Compound; Symmetry; Case; Functional; Remark; Result
Sr4Zn3Ga; Pmm2, no. 25; neutral Sr vacancy (next to 4 Ga and 3 Zn), vs. pure elements, 32 atoms/cell; MACE-MPA-0 (machine-learned potential); doubtful: it relaxed to a cell whose proportions differ from the given one's by over 8%; formation energy 1.69 eV
Li2Ta3N5; C2/m; Nb substituting for Ta (site 2 of 3), 8.33% Nb; r2SCAN+SOC; -; DOS within ~0.4 eV of EF 0.141 states/eV per atom
K2NbBr6; I4/mmm; -; r2SCAN+rVV10; -; "distance to the convex hull 12 meV/atom; cohesive energy 3.43 eV/atom; mass per unit volume 3.84 g/cc"
TaHf7N4; P3m1, no. 156; biaxially strained by +0.8% in the (0001) plane; HSE06; -; theoretical band gap 0.00 eV